orthorhombic BiMg2O6P (Cmcm, No. 63)
functional: r2SCAN
electron Frohlich coupling: 4.84
electron polaron binding: 225 meV
hole Frohlich coupling: 8.56
mean longitudinal polar phonon: 43 meV

trigonal Be2CaP2 (P-3m1, No. 164), hole-type charge carriers
functional: HSE06 with spin–orbit coupling
Seebeck coefficient at 900 K (doping 1e+18 per cm³): 589 μV/K
Seebeck coefficient at 900 K (doping 1e+19 per cm³): 394 μV/K
Seebeck coefficient at 900 K (doping 1e+20 per cm³): 206 μV/K
Seebeck coefficient at 900 K (doping 1e+21 per cm³): 79 μV/K

monoclinic HgMgSe2 (C2/m, No. 12)
functional: r2SCAN+rVV10
computed least direct gap slope with log volume: 0.18 eV
hydrostatic bulk modulus: 24.5 GPa

cubic Zn2PtTi (F-43m, No. 216)
functional: r2SCAN
mean Bader charge (Ti): 1.44 e
mean Bader charge (Pt): -1.68 e
mean Bader charge (Zn): 0.12 e

m-HfO2, defect pair of a fluorine atom occupying an oxygen lattice site and a scandium atom occupying a hafnium lattice site (F_O–Sc_Hf)
functional: PBE0
transition level above valence band (+1/0): 0.60 eV
transition level above valence band (0/-1): 6.08 eV

Cs3GaF7 (P4/mbm)
functional: r2SCAN
volume: 19.8 Å³/atom

monoclinic AlPt2Rh8 (C2/m, No. 12)
functional: r2SCAN
mean interband ε2 from 800 to 2500 nm: 116

BaSrF4 (I41/amd), electrons
functional: r2SCAN with spin–orbit coupling
highest power factor over relaxation time (300 K): 3.0 ×10¹⁰ W/(m K² s)
highest power factor over relaxation time (600 K): 8.4 ×10¹⁰ W/(m K² s)
highest power factor over relaxation time (900 K): 15 ×10¹⁰ W/(m K² s)

MnP-type PdGe (Pnma), (110) surface, 9.1 Å film
functional: HSE06
remark: doubtful: it includes the strain energy of another functional's geometry
surface energy: 1.24 J/m2

NaCuZr2F11 (P-1)
functional: HSE06
computed least direct gap: 5.10 eV

tetragonal Mn2Li (I4/mmm, No. 139)
functional: r2SCAN
shear modulus: 35 GPa
Young's modulus: 85 GPa

monoclinic Y4NSeS2 (P2/m, No. 10)
functional: r2SCAN
colour CIELAB (L*): 74
colour CIELAB (a*): -2
colour CIELAB (b*): 45
colour CIELAB (C*): 45

hexagonal CoTiC (P-62m, No. 189)
functional: r2SCAN
states at the Fermi level: 0.30 per eV per atom

orthorhombic Sc2YS4 (Cmcm, No. 63)
functional: r2SCAN
field gradient Vzz (Y): 8.47 ×10²¹ V/m²
field gradient's asymmetry (Y): 0.82
field gradient Vzz (Sc): 0.40 ×10²¹ V/m²
field gradient's asymmetry (Sc): 0.48
quadrupole coupling size (Sc): 2.12 MHz
highest NQR line (Sc): 0.443 MHz

tetragonal MgK2GeTe4 (I-42m, No. 121), on the lattice of K2MgSnTe4
functional: r2SCAN
computed smallest direct gap: 1.082 eV

TaNbAsP (Cm)
functional: r2SCAN
volume: 16.6 Å³/atom